First-principles data

r2SCAN gives AlB2 (space group P6/mmm) an α_s (opaque sample) of 23 %, a width of the hyperbolic region of 0.17 eV and an absorptive part ε_2 of the interband dielectric function averaged from 800 to 2500 nm of 1.9.

r²SCAN+rVV10 predicts that BaMgZnBi₂ (space group P3m1, #156) has an α_s (opaque sample) of 59 %, a luminous transmittance of a 10 nm thick film of 29 %, a width of the hyperbolic region of 0.00 eV and an absorptive part ε_2 of the interband dielectric function averaged from 800 to 2500 nm of 3.5.

r²SCAN+rVV10 predicts that Ba3Cd2Sb4 (space group C2/m) has an α_s (opaque sample) of 63 %, a luminous transmittance of a 10 nm thick film of 29 %, a width of the hyperbolic region of 0.08 eV and an absorptive part ε_2 of the interband dielectric function averaged from 800 to 2500 nm of 1.7.

r²SCAN+rVV10 gives Ga₂BiAs (space group P-4m2, #115) an α_s (opaque sample) of 58 %, a luminous transmittance of a 10 nm thick film of 33 %, a width of the hyperbolic region of 0.00 eV and an absorptive part ε_2 of the interband dielectric function averaged from 800 to 2500 nm of 7.9.

r²SCAN+rVV10 gives AgIn₃As₂Te₂ (space group P-4m2, #115) an α_s (opaque sample) of 67 %, a luminous transmittance of a 10 nm thick film of 41 %, a width of the hyperbolic region of 0.00 eV and an absorptive part ε_2 of the interband dielectric function averaged from 800 to 2500 nm of 2.8.

r²SCAN+rVV10 gives Ba3Cd2As4 (space group C2/m) an α_s (opaque sample) of 66 %, a luminous transmittance of a 10 nm thick film of 36 %, a width of the hyperbolic region of 0.02 eV and an absorptive part ε_2 of the interband dielectric function averaged from 800 to 2500 nm of 1.2.

r2SCAN gives YPdSb (space group P6₃mc, #186) an α_s (opaque sample) of 56 %, a luminous transmittance of a 10 nm thick film of 23 %, a width of the hyperbolic region of 0.00 eV and an absorptive part ε_2 of the interband dielectric function averaged from 800 to 2500 nm of 11.

r2SCAN predicts that LaAsS (space group Pnma) has an α_s (opaque sample) of 62 %, a luminous transmittance of a 10 nm thick film of 38 %, a width of the hyperbolic region of 0.00 eV and an absorptive part ε_2 of the interband dielectric function averaged from 800 to 2500 nm of 9.6.

r²SCAN+rVV10 predicts that SbAs (space group C2/m, #12) has an α_s (opaque sample) of 51 %, a luminous transmittance of a 10 nm thick film of 16 %, a width of the hyperbolic region of 0.00 eV and an absorptive part ε_2 of the interband dielectric function averaged from 800 to 2500 nm of 9.3.

r²SCAN+rVV10 gives Ba₄SnTeI₂ (space group P2/m, #10) an α_s (opaque sample) of 77 %, a luminous transmittance of a 10 nm thick film of 64 %, a width of the hyperbolic region of 0.00 eV and an absorptive part ε_2 of the interband dielectric function averaged from 800 to 2500 nm of 4.4.

r2SCAN predicts that Ag₅AtF₄ (space group C2/m, #12) has an α_s (opaque sample) of 79 %, a luminous transmittance of a 10 nm thick film of 75 %, a width of the hyperbolic region of 0.00 eV and an absorptive part ε_2 of the interband dielectric function averaged from 800 to 2500 nm of 1.4.

r²SCAN+rVV10 gives Sb3Te2S (space group P-3m1) an α_s (opaque sample) of 42 %, a luminous transmittance of a 10 nm thick film of 10 %, a width of the hyperbolic region of 0.00 eV and an absorptive part ε_2 of the interband dielectric function averaged from 800 to 2500 nm of 15.